Calculated properties

1. TiMnFe2 (P4/mmm, #123): r²SCAN energy above hull 124 meV/atom, cohesive energy 4.35 eV/atom, states at Fermi level 0.92 per eV per atom, unenhanced Sommerfeld coefficient 8.68 mJ/(mol K²), density 6.75 g/cm³